[r2SCAN+rVV10] La₄PSe₃ (Cmmm): real permittivity ε′ at 633 nm = 1.1, ε2 at 633 nm = 1.6
[PET-MAD-S 1.6 (machine-learned potential)] ScLuSe₂ (R3m): bulk modulus K = 86 GPa
[HSE] SrBi3O4I3 (I4mm): calculated VBM–CBM gap = 0.71 eV
[HSE] Sr₂TiO₉P₂ (Cc): calculated lowest direct bandgap = 4.54 eV, calculated energy gap including spin-orbit interaction = 4.54 eV
[r²SCAN] Sn₄AuNiSr₂ (Amm2), tin-119 Mössbauer spectra: mean IS (vs. CaSnO₃ or SnO₂) = 1.97 mm/s
[r2SCAN+rVV10] RbNa2PSe4 (P-421c): average volume of rubidium atoms by Bader partitioning = 26.4 Å³, average volume of sodium atoms by Bader partitioning = 10.2 Å³, average volume of phosphorus atoms by Bader partitioning = 14.9 Å³, average volume of selenium atoms by Bader partitioning = 38.1 Å³
[r2SCAN+rVV10] TlScGeCl6 (P312): energy above the hull (EAH) = 41 meV/atom, crystal binding energy relative to isolated atoms = 3.74 eV atom⁻¹, ρ_calc = 3.40 g/cm3, E_form (SOC) = -1.664 eV atom⁻¹
[r2SCAN+rVV10] Rb2LaNpTe4 (P2/m): magnetization M = 0.00 μ_B/atom
[r²SCAN] Sc3Cu (Pnma): partial DOS of Sc 3d states at EF per eV and Sc atom = 0.38, partial DOS of Cu 3d states at EF per eV and Cu atom = 0.039
[r²SCAN] Cu₃O₂ (R3̄m), (011̄2) surface: vacuum work function = 5.70 eV
[EAM (force field)] CuTiAu₄ (C2/m), periodic 2/2 multilayer (remark: doubtful: it relaxed to a cell whose proportions differ from the given one's by over 8%): bulk modulus K = 146 GPa
[r²SCAN] Sn₂Sc₆B (Fm3̄m): magnetization M = 0.25 μ_B/atom
[r²SCAN] Cu₅Pd₆Sb (Cmmm): interband ε2 at 3 eV = 9.2, interband ε2 at 5 eV = 5.5
[r²SCAN] NASICON-type KHf₂P₃O₁₂: O c-axis RMS displacement at 298 K = 0.115 Å, O RMS displacement ⊥ c at 298 K = 0.118 Å
[r²SCAN] Pd₄FeTi (Cmmm): interband ε2 at 3 eV = 18, interband ε2 at 5 eV = 6.2
[r²SCAN] Au₆CaSr (Pm3̄): first-neighbor distance r(Au–Au) = 2.74 Å, dNN(Ca–Au) = 3.09 Å, dNN(Sr–Au) = 3.11 Å